crystal	space group	functional	remark	result
Sc₂HfZr₂Co₂	No. 1	PBEsol	-	unit-cell volume (Z = 2) 262.4 Å³; volume per atom 18.74 Å³
LuCo₃	No. 166	HSEsol	-	unit-cell volume (hexagonal axes) 514.4 Å³; number of atoms in the cell 36
TiNb₃Co₄	No. 123	MACE-MPA-0 (machine-learned potential)	doubtful: it relaxed to a cell whose proportions differ from the given one's by over 8%	unit-cell volume (8 atoms) 113.1 Å³; volume per atom 14.14 Å³
GeSb2Se2Te2	R3m	rev-vdW-DF2	-	unit-cell volume (hexagonal axes) 598.3 Å³; number of atoms in the cell 21; volume per atom 28.49 Å³
PbVO₃	No. 11	BEEF-vdW	-	unit-cell volume 163.5 Å³; number of formula units Z 2; volume per atom 16.35 Å³
GeAlAsSe	No. 123	r2SCAN	-	unit-cell volume 79.44 Å³; number of formula units Z 1
In2BP3	I-4m2	SOGGA	-	unit-cell volume 237.9 Å³; number of formula units Z 2
MgCd₂O₃	No. 164	N12	-	unit-cell volume 70.08 Å³; number of formula units Z 1
GeSi11	Pmm2	LDA	-	unit-cell volume 239.3 Å³; number of atoms in the cell 12
A15 Zr₃Au	-	B3LYP	-	unit-cell volume 172.3 Å³; number of atoms in the cell 8; volume per atom 21.54 Å³
AlTaO₄ (aluminum orthotantalate)	No. 36	MACE-MPA-0+D3(BJ) (machine-learned potential)	-	unit-cell volume 287.6 Å³; number of formula units Z 4
BaPbFeNbO₆	No. 216	PBEsol	-	unit-cell volume (Z = 4) 517.1 Å³
BeMoF6	R-3	r2SCAN+U	-	unit-cell volume (hexagonal axes, Z = 3) 262.3 Å³
CIP	Pmmn	r2SCAN+D3(BJ)	-	unit-cell volume 194.3 Å³; number of atoms in the cell 6
Sb2S3	R-3c	PBEsol	doubtful: it relaxed to a cell whose proportions differ from the given one's by over 8%	unit-cell volume (hexagonal axes, Z = 6) 778.9 Å³
LiInTe₂ (lithium indium ditelluride)	No. 164	r2SCAN	-	unit-cell volume (Z = 1) 109.5 Å³
Cu₂As₂Te₃I₂	No. 164	r2SCAN+rVV10	-	unit-cell volume (Z = 1) 248.9 Å³
Y3MgH4	P4/mmm	r2SCAN	-	unit-cell volume 251.4 Å³; number of formula units Z 2
Mg₂Zn₃Se₅	No. 160	LDA	-	unit-cell volume (hexagonal axes) 712.1 Å³; number of atoms in the cell 30
Nb₃Ni₃SiB₂	No. 189	r2SCAN	-	unit-cell volume (Z = 1) 106.4 Å³
NbIrSi	No. 216	PBEsol	-	unit-cell volume (Z = 4) 204.6 Å³
Ba3Pd8In	R3m	r2SCAN	-	unit-cell volume (hexagonal axes) 742.7 Å³; number of atoms in the cell 36
MgZrO₃ (magnesium zirconium trioxide)	No. 148	MACE-MPA-0 (machine-learned potential)	-	unit-cell volume (hexagonal axes) 362.3 Å³; number of formula units Z 6
Hf₆CuAs₂	No. 189	r2SCAN	-	unit-cell volume 170.4 Å³; number of atoms in the cell 9
K₂ZnGeS₄	No. 15	HSE06	-	unit-cell volume 888.0 Å³; number of atoms in the cell 32
Pd₅Ni	No. 123	PBEsol	-	unit-cell volume 83.58 Å³; number of formula units Z 1; volume per atom 13.93 Å³
Rh₅Pb₃	No. 65	PBEsol	-	unit-cell volume (Z = 2) 269.3 Å³
ZnSnO2	Pm	rev-vdW-DF2	-	unit-cell volume 61.03 Å³; number of formula units Z 1
RbYS2	R-3m	r2SCAN	-	unit-cell volume (hexagonal axes) 328.9 Å³; number of atoms in the cell 12
zinc-blende ZnSe	F-43m	PBEsol	-	unit-cell volume (8 atoms) 179.2 Å³
rutile CrO2	P42/mnm	optB88-vdW	-	unit-cell volume 57.30 Å³; number of formula units Z 2
BaSrHfS₄	No. 107	SevenNet-0 (machine-learned potential)	-	unit-cell volume 379.1 Å³; number of formula units Z 2; volume per atom 27.08 Å³